Simulation summary

With r2SCAN, we obtain for YScCu2 (P4/mmm) an interband ε2 (3 eV) of 6.7 and an interband ε2 (5 eV) of 7.8.
Calculations on Zr5Pb3Si (P63/mcm) with r2SCAN yield a net magnetic moment of 0.00 μB per atom.
Calculations on ErCrTeO6 (P-31c) with HSE06 (remark: 4f moments left out) yield a largest atomic moment of 2.44 μB, a magnetisation of 0.00 T and a lead of parallel spins over the best other order of -4 meV per magnetic atom.
Calculations on amorphous 34.8TiO<sub>2</sub>-16.8La<sub>2</sub>O<sub>3</sub>-12.3Nb<sub>2</sub>O<sub>5</sub>-36.1TeO<sub>2</sub> (mol%) with r2SCAN+rVV10 (remark: a learned potential made the glass) yield a density of 5.227 g/cm³, a Young's modulus of 70.175 GPa, a mean coordination of the cations of 5.647, a mean bond length of 2.158 Å and a formation energy of -2.741 eV/atom.
Calculations on a (1 0 0)-oriented surface of tetragonal Zn<sub>2</sub>CaSi<sub>2</sub> (I4/mmm) (6.3-Å-thick slab) with PBEsol yield a surface energy of 1.01 J/m².
With PET-OMat-S (machine-learned potential), we obtain for tetragonal ordered SnS<sub>0.375</sub>Se<sub>0.5</sub>Te<sub>0.125</sub> (P4/mmm) a formation energy of -0.39 eV per atom.
With r2SCAN, we obtain for tetragonal FeCeGe<sub>3</sub> (I4mm) a field gradient Vzz (Fe) of -1.62 ×10²¹ V/m² and a field gradient's asymmetry (Fe) of 0.00.
With r2SCAN, we obtain for tetragonal CuNiTi<sub>2</sub> (P4/mmm) an absorption of a small sphere in water (400 to 700 nm) of 15 μm²/μm³ and an absorption of a small sphere in water (700 to 1350 nm) of 7.6 μm²/μm³.
With PBEsol, we obtain for trigonal ordered Mg<sub>0.125</sub>Hg<sub>0.875</sub>S<sub>0.125</sub>Se<sub>0.875</sub> (P3m1) (at the lattice parameters of MgCd<sub>7</sub>SSe<sub>7</sub>) a lowest optical phonon at the zone centre (negative if imaginary) of 12.51 cm⁻¹.
Calculations on the (0001) surface of Sc9Al3N2 (P-3m1) (ending in Sc3Al over N, Sc3Al and N) with r2SCAN yield an outer atoms move out from slab middle (Sc) of 0.03 Å and an outer atoms move out from slab middle (Al) of -0.06 Å.
Calculations on monoclinic Cu<sub>8</sub>RhCoPt<sub>4</sub> (P2/m) with PBEsol+DMFT yield a largest lasting moment of a d shell in the paramagnet of 1.439 μB, a largest instantaneous moment of a d shell of 1.831 μB and a mass enhancement of the quasiparticles of 2.546.
Calculations on orthorhombic CaSe<sub>2</sub>O<sub>5</sub> (Pbcn) with r2SCAN yield a hole mass (along c) of 1.6 m_e, a hole mass (along a) of 6.3 m_e and a hole mass (along b) of 26 m_e.
Calculations on CaRh4Ge2 (P42/mnm) with r2SCAN yield an elastic constant (C11) of 203 GPa, an elastic constant (C12) of 150 GPa, an elastic constant (C13) of 130 GPa, an elastic constant (C33) of 271 GPa, an elastic constant (C44) of 71.9 GPa and an elastic constant (C66) of 102 GPa.
With r2SCAN, we obtain for monoclinic Sn<sub>2</sub>AuPtLa (P2<sub>1</sub>/m) an electrons per atom (filled shells, La 5d) of 2.1, a band centre from the Fermi level (filled shells, La 5d) of -2.37 eV, an electrons per atom (filled shells, La 4f) of 0.2, a band centre from the Fermi level (filled shells, La 4f) of -1.66 eV, an electrons per atom (filled shells, Pt 5d) of 9.0 and a band centre from the Fermi level (filled shells, Pt 5d) of -3.82 eV.
With r2SCAN+rVV10, we obtain for triclinic C<sub>15</sub>H<sub>10</sub>Br<sub>2</sub>N<sub>2</sub>O<sub>2</sub> (P-1) a mean Bader charge (C) of 0.28 e, a mean Bader charge (H) of 0.07 e, a mean Bader charge (O) of -1.10 e, a mean Bader charge (N) of -1.26 e and a mean Bader charge (Br) of -0.07 e.
With r2SCAN, we obtain for orthorhombic CuAc<sub>2</sub>SbTe<sub>2</sub>Se<sub>3</sub> (Pnma) a net magnetic moment of 0.00 μB per atom.